r2SCAN+U+rVV10 predicts that TiCsBr3 (C2/m, no. 12) has a B_0 of 18 GPa. r2SCAN+rVV10 predicts that Sn8Te7S (R3m, no. 160) has a B_0 of 38 GPa. hybrid DFT (HSE06) gives In3Zr5 (Cmmm, no. 65) a B_0 of 97 GPa. DFT (r2SCAN) predicts that Co2Fe5 (P-1, no. 2) has a B_0 of 196 GPa. MACE-MPA-0 (machine-learned potential) gives Ta2Mg4O9 (P3c1, no. 158) a B_0 of 153 GPa. DFT (r2SCAN) gives InIr2Sc (Fm-3m, no. 225) a B_0 of 193 GPa. DFT (r2SCAN) predicts that BiYO4 (P2_1/c, no. 14) has a B_0 of 150 GPa.